Within r2SCAN+rVV10, recoil-free γ-ray resonance absorption by osmium-189 in Cs$_{2}$OsCl$_{5}$F in I4mm, No. 107 is found to have an osmium isomer shift δ$_{IS}$ (rel. to Ir-189 source) of 0.96 mm/s.
Recoil-free γ-ray resonance absorption by osmium-189 in Pa$_{2}$Os$_{2}$In in P4/mbm, No. 127 was studied in r²SCAN, where its osmium isomer shift δ$_{IS}$ (rel. to Ir-189 source) equals -2.07 mm/s.